Computed values

Q: What does GGA-PBEsol give for the orthorhombic NiCoSi(100) surface (Pnma) (4.9 Å film)?
A: The nearest-neighbor distance averaged over all atoms is 2.269 Å, the slab thickness between the outermost nuclei is 4.017 Å and the minimum atomic pair distance r_min is 2.221 Å.

Q: What does GGA-PBE give for the orthorhombic Al5NP4(100) surface (Imm2) (5.6 Å film)?
A: The nearest-neighbor distance averaged over all atoms is 2.162 Å, the slab thickness between the outermost nuclei is 4.374 Å and the minimum atomic pair distance r_min is 1.823 Å.

Q: What does GGA-PBEsol give for cubic Ag2Na (Fd-3m) (+1.5% biaxial strain in the (001) plane, other dimensions held)?
A: The nearest-neighbor distance averaged over all atoms is 2.953 Å, the shortest Na–X distance (X in the first shell) is 3.264 Å and the longest Na bond length in the first coordination shell is 3.434 Å.

Task: estimate the GGA-PBEsol result for cubic BN (F-43m) (+1% biaxial strain in the (001) plane, other dimensions held).
Answer: nearest-neighbor distance averaged over all atoms 1.572 Å, shortest N–X distance (X in the first shell) 1.572 Å and longest N bond length in the first coordination shell 1.572 Å

Q: What does GGA-PBEsol give for the sphalerite-type CdSe(110) surface (8.6 Å film)?
A: The nearest-neighbor distance averaged over all atoms is 2.590 Å, the slab thickness between the outermost nuclei is 6.904 Å and the minimum atomic pair distance r_min is 2.584 Å.

Q: What does GGA-PBEsol give for a (0001) film of Pb (about 15 Å thick, with Ge for the outermost Pb)?
A: The nearest-neighbor distance averaged over all atoms is 3.119 Å, the height difference Δz between the highest and lowest atoms is 10.53 Å and the nearest-neighbor distance between a substituted site and the rest of the film is 3.039 Å.

Task: estimate the PBE+D3(BJ) result for rhombohedral AlGaO3 (R3m) (+1% biaxial strain in the (0001) plane, other dimensions held).
Answer: nearest-neighbor distance averaged over all atoms 1.869 Å, shortest Ga–X distance (X in the first shell) 1.846 Å and longest Ga bond length in the first coordination shell 1.849 Å

Q: What does GGA-PBEsol give for trigonal CuPdAuIn (P3m1) (on the lattice of InAuPdSn)?
A: The nearest-neighbor distance averaged over all atoms is 2.677 Å and the average distance from the Cu site to its 6 nearest neighbors is 2.761 Å.

Q: What does GGA-PBEsol give for cubic NiSi2 (Fm-3m) (+1.5% shear strain between [001] and [110])?
A: The nearest-neighbor distance averaged over all atoms is 2.325 Å, the shortest Ni–X distance (X in the first shell) is 2.325 Å and the longest Ni bond length in the first coordination shell is 2.341 Å.

Q: What does GGA-PBEsol give for rhombohedral In2Li3 (R-3m) (+3% shear strain between [1-100] and [0001])?
A: The nearest-neighbor distance averaged over all atoms is 2.811 Å, the shortest Li–X distance (X in the first shell) is 2.771 Å and the longest Li bond length in the first coordination shell is 3.294 Å.

Q: What does r²SCAN give for the hexagonal MoTaC2(11-20) surface (P-6m2) (4.4 Å film)?
A: The nearest-neighbor distance averaged over all atoms is 2.087 Å, the slab thickness between the outermost nuclei is 2.787 Å and the minimum atomic pair distance r_min is 2.035 Å.

Q: What does GGA-PBEsol give for trigonal ordered GaP0.5As0.5 (P3m1) (on the lattice of Al2PAs)?
A: The nearest-neighbor distance averaged over all atoms is 2.393 Å and the average distance from the Ga site to its 4 nearest neighbors is 2.414 Å.

Q: What does GGA-PBEsol give for cubic AlAg2Ni (F-43m) (on the lattice of NiCu2Al)?
A: The nearest-neighbor distance averaged over all atoms is 2.468 Å and the average distance from the Ag site to its 8 nearest neighbors is 2.468 Å.

Q: What does GGA-PBEsol give for a (100) film of MoTaGe2Si2 (about 8 Å thick (on the ordered crystal's own axes), with Pd for the outermost Ge)?
A: The nearest-neighbor distance averaged over all atoms is 2.613 Å, the height difference Δz between the highest and lowest atoms is 7.008 Å and the nearest-neighbor distance between a substituted site and the rest of the film is 2.735 Å.

Task: estimate the GGA-PBEsol result for a sheet of TiCdBr3Cl3.
Answer: nearest-neighbor distance averaged over all atoms 2.437 Å, height difference Δz between the highest and lowest atoms 3.019 Å, unit cell dimension a 6.454 Å, cell parameter along the b axis 6.653 Å, average distance from Cl to its 2 nearest neighbors 2.506 Å and average distance from Br to its 2 nearest neighbors 2.614 Å

Q: What does GGA-PBEsol give for tetragonal AlGa2P3 (I-4m2) (on the lattice of In2AlP3)?
A: The nearest-neighbor distance averaged over all atoms is 2.483 Å and the average distance from the Ga site to its 4 nearest neighbors is 2.485 Å.

Task: estimate the GGA-PBEsol result for tetragonal CaLi2GeO4 (I-42m) (+4.5% biaxial strain in the (001) plane, other dimensions held).
Answer: nearest-neighbor distance averaged over all atoms 1.941 Å, shortest O–X distance (X in the first shell) 1.790 Å and longest O bond length in the first coordination shell 2.039 Å

Task: estimate the GGA-PBE result for the (100) surface of MgCd2Zn3O6 (C2) (15.2 Å film).
Answer: nearest-neighbor distance averaged over all atoms 2.002 Å, slab thickness between the outermost nuclei 13.51 Å and minimum atomic pair distance r_min 1.874 Å

Q: What does GGA-PBE give for a (110) slab of stishovite (SiO2) (P42/mnm) (12.0 Å film)?
A: The nearest-neighbor distance averaged over all atoms is 1.740 Å, the slab thickness between the outermost nuclei is 11.44 Å and the minimum atomic pair distance r_min is 1.679 Å.

Q: What does rVV10 give for a sheet of orthorhombic FeMnPBr (Pmm2) (3 layers)?
A: The nearest-neighbor distance averaged over all atoms is 2.343 Å, the height difference Δz between the highest and lowest atoms is 14.99 Å and the mean interlayer spacing ⟨d⟩ is 5.869 Å.

Q: What does GGA-PBE give for the rhombohedral ordered In0.5Ga0.5As0.5Sb0.5(11-20) surface (R3m) (6.6 Å film)?
A: The nearest-neighbor distance averaged over all atoms is 2.581 Å, the slab thickness between the outermost nuclei is 4.926 Å and the minimum atomic pair distance r_min is 2.461 Å.

Q: What does GGA-PBEsol give for cubic ScSe (Fm-3m) (on the lattice of YSe)?
A: The nearest-neighbor distance averaged over all atoms is 2.845 Å and the average distance from the Sc site to its 6 nearest neighbors is 2.845 Å.

Task: estimate the GGA-PBEsol result for tetragonal GaBAs2 (P-4m2) (+2% biaxial strain in the (001) plane, other dimensions held).
Answer: nearest-neighbor distance averaged over all atoms 2.245 Å, shortest B–X distance (X in the first shell) 2.185 Å and longest B bond length in the first coordination shell 2.185 Å

Task: estimate the PBE+D3(BJ) result for a sheet of monoclinic ordered In0.5Ga0.5S0.25Se0.75 (Cm) (1 layer).
Answer: nearest-neighbor distance averaged over all atoms 2.482 Å, height difference Δz between the highest and lowest atoms 5.205 Å, unit cell dimension a 3.831 Å and cell parameter along the b axis 6.673 Å

Q: What does GGA-PBE give for the rhombohedral In4AuPt(11-20) surface (R-3m) (4.6 Å film)?
A: The nearest-neighbor distance averaged over all atoms is 2.787 Å, the slab thickness between the outermost nuclei is 2.616 Å and the minimum atomic pair distance r_min is 2.751 Å.

Task: estimate the GGA-PBEsol result for tetragonal Pt2Si (I4/mmm) (+3% biaxial strain in the (001) plane, other dimensions held).
Answer: nearest-neighbor distance averaged over all atoms 2.511 Å, shortest Pt–X distance (X in the first shell) 2.511 Å and longest Pt bond length in the first coordination shell 2.974 Å

Q: What does r²SCAN give for antifluorite K2Se (on the lattice of K2S)?
A: The nearest-neighbor distance averaged over all atoms is 3.208 Å and the average distance from the Se site to its 8 nearest neighbors is 3.208 Å.

Q: What does GGA-PBEsol give for cubic Ti3BPb (Pm-3m) (on the lattice of Sc3BPb)?
A: The nearest-neighbor distance averaged over all atoms is 2.507 Å and the average distance from the Ti site to its 2 nearest neighbors is 2.315 Å.

Q: What does GGA-PBEsol give for RhMg (Pm-3m) (on the lattice of RhAl)?
A: The nearest-neighbor distance averaged over all atoms is 2.574 Å and the average distance from the Mg site to its 8 nearest neighbors is 2.574 Å.

Q: What does GGA-PBEsol give for trigonal ZrHfCN (P3m1) (on the lattice of HfNbCN)?
A: The nearest-neighbor distance averaged over all atoms is 2.233 Å and the average distance from the Zr site to its 6 nearest neighbors is 2.251 Å.

Task: estimate the rev-vdW-DF2 result for a sheet of rhombohedral CrVCl6 (R3) (2 layers).
Answer: nearest-neighbor distance averaged over all atoms 2.348 Å, height difference Δz between the highest and lowest atoms 8.420 Å and mean interlayer spacing ⟨d⟩ 5.731 Å

Q: What does GGA-PBEsol give for L12 TiPd3 (Pm-3m) (on the lattice of TiZn3)?
A: The nearest-neighbor distance averaged over all atoms is 2.726 Å and the average distance from the Pd site to its 12 nearest neighbors is 2.726 Å.